First-principles data

Task: estimate the r²SCAN result for orthorhombic LuAcSe₃ in Cmcm.
Answer: unit-cell volume (Z = 4) 560.3 Å³

Task: estimate the r²SCAN result for rhombohedral Sn₂SiGe₂ in R3m.
Answer: unit cell volume (hexagonal axes, 30 atoms) 809.0 Å³

Task: estimate the r²SCAN result for tetragonal Co₄La₈Sr in I4/m.
Answer: cell volume (Z = 2) 829.1 Å³ and volume per atom 31.89 Å³

Q: What does PBE give for tetragonal Ti₂PbBaO₆ in P4/mmm?
A: The unit cell volume (10 atoms) is 128.1 Å³ and the volume per atom is 12.81 Å³.

Task: estimate the LAK result for orthorhombic TiHf₃O₈ in C222.
Answer: unit cell volume (24 atoms) 323.5 Å³ and volume per atom 13.48 Å³

Q: What does GFN1-xTB (tight binding) give for trigonal Sn₃Ge₂Si in P3m1?
A: The volume of the unit cell is 339.5 Å³ and the number of atoms in the cell is 12.

Task: estimate the HSE06 result for orthorhombic Ti₃HfN₂ in Imma.
Answer: unit cell volume 310.1 Å³ and number of atoms in the cell 24

Task: estimate the r²SCAN result for cubic BiRh₄Zr₄Sb₃ in P4̄3m.
Answer: volume of the unit cell (12 atoms) 252.9 Å³

Q: What does r²SCAN give for NaLi2Bi3 in P-3m1?
A: The unit cell volume (6 atoms) is 157.0 Å³ and the volume per atom is 26.17 Å³.

Q: What does rVV10 give for monoclinic MoZnS₄ in P2/c?
A: The unit-cell volume is 252.5 Å³ and the number of formula units Z is 2.

Q: What does r²SCAN+SOC give for cubic Tl₃Au in Pm3̄n?
A: The cell volume V is 211.1 Å³, the number of atoms in the cell is 8 and the volume per atom is 26.39 Å³.

Task: estimate the r²SCAN+rVV10 result for orthorhombic VTi₄GaO₁₂ in Pmma.
Answer: cell volume V 365.8 Å³ and number of formula units Z 2

Task: estimate the r²SCAN result for rhombohedral Ru₇CrSi₈ in R3.
Answer: volume of the unit cell (hexagonal axes, Z = 3) 623.0 Å³ and volume per atom 12.98 Å³

Q: What does PBEsol give for tetragonal SnTi₂PbS₆ in P4/mmm?
A: The unit cell volume is 206.6 Å³, the number of atoms in the cell is 10 and the volume per atom is 20.66 Å³.

Task: estimate the MACE-MPA-0 (machine-learned potential) result for cubic ZnPdLaCa in F4̄3m.
Answer: unit cell volume (16 atoms) 396.3 Å³

Q: What does r²SCAN give for orthorhombic SnRh₆Nb₅ in Cmmm?
A: The volume of the unit cell (Z = 2) is 379.9 Å³.

Q: What does RPBE+D3 give for Li3Bi in P63/mmc?
A: The conventional cell volume is 163.1 Å³ and the number of atoms in the cell is 8.

Q: What does PBEsol give for Fe2PtPdNi4 in P4/mmm?
A: The cell volume V (8 atoms) is 94.94 Å³.

Q: What does r²SCAN give for tetragonal ZnPt₂H in I4̄m2?
A: The cell volume is 95.36 Å³ and the number of atoms in the cell is 8.

Q: What does r²SCAN give for tetragonal ZnPd₅Se in P4/mmm?
A: The unit cell volume is 109.5 Å³, the number of formula units Z is 1 and the volume per atom is 15.64 Å³.

Q: What does rVV10 give for rhombohedral NbMgI₄ in R3̄m?
A: The unit-cell volume (hexagonal axes, Z = 3) is 580.5 Å³ and the volume per atom is 32.25 Å³.

Task: estimate the PET-MAD-S 1.6+D3(BJ) (machine-learned potential) result for orthorhombic Al₂NP in Pmc2₁.
Answer: conventional cell volume 117.0 Å³ and number of atoms in the cell 8

Q: What does rev-vdW-DF2 give for MnS2 in R-3m?
A: The unit cell volume (hexagonal axes) is 311.6 Å³ and the number of atoms in the cell is 18.

Q: What does PET-OMat-S+D3(BJ) (machine-learned potential) give for cubic InAl₃As₄ in P4̄3m?
A: The volume of the unit cell is 192.5 Å³, the number of formula units Z is 1 and the volume per atom is 24.06 Å³.

Task: estimate the SOGGA11 result for Cd3HgS3Te in Cm.
Answer: conventional cell volume 488.5 Å³, number of atoms in the cell 16 and volume per atom 30.53 Å³

Q: What does r²SCAN+rVV10 give for SrTh3RuS3 in Pm-3m?
A: The volume of the unit cell is 194.5 Å³ and the number of formula units Z is 1.

Task: estimate the r²SCAN-L result for tetragonal AmO₂ in I4₁/amd.
Answer: unit cell volume (12 atoms) 205.7 Å³ and volume per atom 17.14 Å³

Task: estimate the r²SCAN result for orthorhombic GaPtLu in Pnma.
Answer: conventional cell volume (Z = 4) 222.4 Å³

Task: estimate the r²SCAN result for tetragonal BaO2 in I4/mmm.
Answer: unit cell volume 99.56 Å³ and number of atoms in the cell 6

Q: What does r²SCAN-L give for tetragonal BeMgSi₂P₄ in I4̄?
A: The unit-cell volume (16 atoms) is 297.6 Å³.

Q: What does PBEsol give for K3Ag3P2 in Pmmm?
A: The volume of the conventional unit cell (Z = 1) is 293.9 Å³ and the volume per atom is 36.73 Å³.

Task: estimate the SevenNet-l3i5 (machine-learned potential) result for LaGe2TaO8 in I-4m2.
Answer: unit cell volume 311.3 Å³, number of atoms in the cell 24 and volume per atom 12.97 Å³